Computed values

At the SevenNet-0 (machine-learned potential) level, NiCuAl2 in P4/mmm (remark: doubtful: it relaxed to a cell whose proportions differ from the given one's by over 8%) shows a volume of the unit cell (4 atoms) of 51.02 Å³.
At the PET-MAD-S 1.6 (machine-learned potential) level, cubic CuLi2Sb in F-43m, #216 shows a volume of the unit cell (16 atoms) of 248.9 Å³.
According to PET-MAD-S 1.6+D3(BJ) (machine-learned potential), hexagonal InGaO3 in P63/mmc has a volume of the unit cell of 114.1 Å³ and a number of atoms in the cell of 10.
According to r²SCAN+rVV10, monoclinic Ca4GeBr4 in C2/m, #12 has a volume of the unit cell of 541.6 Å³ and a number of atoms in the cell of 18.
At the GGA-PBEsol level, rhombohedral TlRb2CsCl6 in R3, #146 shows a volume of the unit cell (hexagonal axes) of 1094 Å³ and a number of atoms in the cell of 30.
At the r2SCAN meta-GGA level, orthorhombic CaLiSb in Pnma, #62 shows a volume of the unit cell (12 atoms) of 294.8 Å³ and a volume per atom of 24.57 Å³.
At the HSE06 hybrid DFT level, orthorhombic Ga (gallium) in Cmcm, #63 shows a volume of the unit cell of 74.51 Å³ and a number of atoms in the cell of 4.
According to GGA-PBEsol, orthorhombic PtCaGe in Imm2, #44 has a volume of the unit cell (Z = 4) of 232.1 Å³ and a volume per atom of 19.34 Å³.
At the GGA-PBEsol level, TaWMoN3 in P-6 shows a volume of the unit cell (6 atoms) of 65.26 Å³.
At the r²SCAN+rVV10 level, LiPO3 in Pna21 shows a volume of the unit cell of 269.6 Å³ and a number of formula units Z of 4.
According to r²SCAN+D3(BJ), VSTe in P3m1 has a volume of the unit cell (Z = 2) of 134.1 Å³ and a volume per atom of 22.35 Å³.
According to r²SCAN+rVV10, trigonal ZrMg2N2 in P-3m1, #164 has a volume of the unit cell (5 atoms) of 68.00 Å³.